Calculated properties

DFT-r2SCAN predicts that Fe3Pt2 (Fdd2) has an energy above hull (E_hull) of 108 meV per atom, a cohesive energy per atom of 5.25 eV/atom, a density of states at the Fermi level of 0.46 per eV per atom, an unrenormalised electronic heat capacity coefficient of 5.45 mJ/(mol K²), a D_calc of 13.44 g/cc and a formation enthalpy with spin-orbit coupling of -0.168 eV/atom.
r²SCAN+rVV10 gives Bi4As3Se (Pm, no. 6) an energy above hull (E_hull) of 58 meV per atom, a cohesive energy per atom of 2.83 eV/atom, a density of states at the Fermi level of 0.36 per eV per atom, an unrenormalised electronic heat capacity coefficient of 6.80 mJ/(mol K²), a D_calc of 8.55 g/cc and a formation enthalpy with spin-orbit coupling of -0.029 eV/atom.
DFT-r2SCAN gives MgRhSi3 (Imm2, no. 44) an energy above hull (E_hull) of 120 meV per atom, a cohesive energy per atom of 4.56 eV/atom, a density of states at the Fermi level of 0.23 per eV per atom, an unrenormalised electronic heat capacity coefficient of 2.70 mJ/(mol K²) and a D_calc of 4.47 g/cc.
DFT-r2SCAN predicts that TiTaIrPt (I-4m2) has an energy above hull (E_hull) of 50 meV per atom, a cohesive energy per atom of 7.16 eV/atom, a density of states at the Fermi level of 0.78 per eV per atom, an unrenormalised electronic heat capacity coefficient of 7.32 mJ/(mol K²), a D_calc of 16.48 g/cc and a formation enthalpy with spin-orbit coupling of -0.793 eV/atom.
DFT-r2SCAN gives Y2Sc2Sn2C (I4/mmm, no. 139) an energy above hull (E_hull) of 0.0 meV per atom, a cohesive energy per atom of 5.31 eV/atom, a density of states at the Fermi level of 0.04 per eV per atom, an unrenormalised electronic heat capacity coefficient of 0.70 mJ/(mol K²), a D_calc of 5.32 g/cc and a formation enthalpy with spin-orbit coupling of -0.967 eV/atom.
r²SCAN+rVV10 gives Sn3TeSe6 (P21/m, no. 11) an energy above hull (E_hull) of 119 meV per atom, a cohesive energy per atom of 3.19 eV/atom, a density of states at the Fermi level of 0.009 per eV per atom, an unrenormalised electronic heat capacity coefficient of 0.2 mJ/(mol K²), a D_calc of 5.63 g/cc and a formation enthalpy with spin-orbit coupling of -0.273 eV/atom.
DFT-r2SCAN predicts that FeNiGa2 (P4/mmm, no. 123) has an energy above hull (E_hull) of 99 meV per atom, a cohesive energy per atom of 3.96 eV/atom, a density of states at the Fermi level of 0.27 per eV per atom, an unrenormalised electronic heat capacity coefficient of 2.52 mJ/(mol K²) and a D_calc of 8.61 g/cc.
DFT-r2SCAN predicts that MgAgZn (Immm) has an energy above hull (E_hull) of 52 meV per atom, a cohesive energy per atom of 2.14 eV/atom, a density of states at the Fermi level of 0.28 per eV per atom, an unrenormalised electronic heat capacity coefficient of 1.95 mJ/(mol K²) and a D_calc of 6.35 g/cc.
DFT-r2SCAN gives Sr2MgAg3Ga4 (P-4m2, no. 115) an energy above hull (E_hull) of 99 meV per atom, a cohesive energy per atom of 2.84 eV/atom, a density of states at the Fermi level of 0.51 per eV per atom, an unrenormalised electronic heat capacity coefficient of 11.9 mJ/(mol K²) and a D_calc of 5.98 g/cc.
r²SCAN+U predicts that Mo6O11 (P-1, no. 2) has an energy above hull (E_hull) of 43 meV per atom, a density of states at the Fermi level of 0.07 per eV per atom, an unrenormalised electronic heat capacity coefficient of 2.7 mJ/(mol K²) and a D_calc of 6.22 g/cc.
DFT-r2SCAN gives yttrium monoxide (YO) (Fddd, no. 70) an energy above hull (E_hull) of 76 meV per atom, a cohesive energy per atom of 6.63 eV/atom, a density of states at the Fermi level of 0.13 per eV per atom, an unrenormalised electronic heat capacity coefficient of 0.62 mJ/(mol K²) and a D_calc of 4.30 g/cc.
DFT-r2SCAN predicts that TaAgAu2 (R3m) has an energy above hull (E_hull) of 110 meV per atom, a cohesive energy per atom of 4.42 eV/atom, a density of states at the Fermi level of 0.42 per eV per atom, an unrenormalised electronic heat capacity coefficient of 4.00 mJ/(mol K²), a D_calc of 16.14 g/cc and a formation enthalpy with spin-orbit coupling of -0.016 eV/atom.
DFT-r2SCAN gives Rh6IrPd (C2/m) an energy above hull (E_hull) of 32 meV per atom, a cohesive energy per atom of 5.46 eV/atom, a density of states at the Fermi level of 1.19 per eV per atom, an unrenormalised electronic heat capacity coefficient of 22.48 mJ/(mol K²), a D_calc of 13.67 g/cc and a formation enthalpy with spin-orbit coupling of 0.015 eV/atom.
DFT-r2SCAN predicts that PdPtSn4 (P4/mmm) has an energy above hull (E_hull) of 3 meV per atom, a cohesive energy per atom of 4.19 eV/atom, a density of states at the Fermi level of 0.30 per eV per atom, an unrenormalised electronic heat capacity coefficient of 4.26 mJ/(mol K²), a D_calc of 9.49 g/cc and a formation enthalpy with spin-orbit coupling of -0.369 eV/atom.
DFT-r2SCAN gives MgNi2Cu3 (P6/mmm) an energy above hull (E_hull) of 96 meV per atom, a cohesive energy per atom of 3.77 eV/atom, a density of states at the Fermi level of 0.44 per eV per atom, an unrenormalised electronic heat capacity coefficient of 6.18 mJ/(mol K²) and a D_calc of 7.08 g/cc.
DFT-r2SCAN gives Pt3Ga4 (C2/m, no. 12) an energy above hull (E_hull) of 97 meV per atom, a cohesive energy per atom of 4.63 eV/atom, a density of states at the Fermi level of 0.35 per eV per atom, an unrenormalised electronic heat capacity coefficient of 5.74 mJ/(mol K²), a D_calc of 11.4 g/cc and a formation enthalpy with spin-orbit coupling of -0.551 eV/atom.
DFT-r2SCAN gives WMo3 (Fm-3m, no. 225) an energy above hull (E_hull) of 1 meV per atom, a cohesive energy per atom of 6.22 eV/atom, a density of states at the Fermi level of 0.53 per eV per atom, an unrenormalised electronic heat capacity coefficient of 5.00 mJ/(mol K²), a D_calc of 12.47 g/cc and a formation enthalpy with spin-orbit coupling of 0.003 eV/atom.
DFT-r2SCAN predicts that Zr3Au2Al4 (C2/m, no. 12) has an energy above hull (E_hull) of 50 meV per atom, a cohesive energy per atom of 4.89 eV/atom, a density of states at the Fermi level of 0.45 per eV per atom, an unrenormalised electronic heat capacity coefficient of 9.63 mJ/(mol K²), a D_calc of 7.82 g/cc and a formation enthalpy with spin-orbit coupling of -0.656 eV/atom.
DFT-r2SCAN predicts that CaNiSn (P21/c, no. 14) has an energy above hull (E_hull) of 18 meV per atom, a cohesive energy per atom of 3.82 eV/atom, a density of states at the Fermi level of 0.32 per eV per atom, an unrenormalised electronic heat capacity coefficient of 2.25 mJ/(mol K²), a D_calc of 5.37 g/cc and a formation enthalpy with spin-orbit coupling of -0.484 eV/atom.
DFT-r2SCAN predicts that Pt9ZnSn2 (P4/mmm, no. 123) has an energy above hull (E_hull) of 0.0 meV per atom, a cohesive energy per atom of 5.32 eV/atom, a density of states at the Fermi level of 0.58 per eV per atom, an unrenormalised electronic heat capacity coefficient of 16.4 mJ/(mol K²), a D_calc of 18.05 g/cc and a formation enthalpy with spin-orbit coupling of -0.358 eV/atom.
DFT-r2SCAN gives Lu2PtSi (Amm2, no. 38) an energy above hull (E_hull) of 2 meV per atom, a cohesive energy per atom of 5.86 eV/atom, a density of states at the Fermi level of 0.57 per eV per atom, an unrenormalised electronic heat capacity coefficient of 5.32 mJ/(mol K²), a D_calc of 11.49 g/cc and a formation enthalpy with spin-orbit coupling of -1.109 eV/atom.
DFT-r2SCAN gives Sc2Fe2C3 (C2/m, no. 12) an energy above hull (E_hull) of 86 meV per atom, a cohesive energy per atom of 6.04 eV/atom, a density of states at the Fermi level of 0.24 per eV per atom, an unrenormalised electronic heat capacity coefficient of 3.99 mJ/(mol K²) and a D_calc of 4.91 g/cc.
DFT-r2SCAN gives MgIn2Sn2 (P4/mbm, no. 127) an energy above hull (E_hull) of 152 meV per atom, a cohesive energy per atom of 2.53 eV/atom, a density of states at the Fermi level of 0.43 per eV per atom, an unrenormalised electronic heat capacity coefficient of 5.05 mJ/(mol K²), a D_calc of 6.03 g/cc and a formation enthalpy with spin-orbit coupling of 0.075 eV/atom.
DFT-r2SCAN gives Mg3Fe2Ga (Fd-3m, no. 227) an energy above hull (E_hull) of 43 meV per atom, a cohesive energy per atom of 2.93 eV/atom, a density of states at the Fermi level of 0.39 per eV per atom, an unrenormalised electronic heat capacity coefficient of 5.52 mJ/(mol K²) and a D_calc of 4.07 g/cc.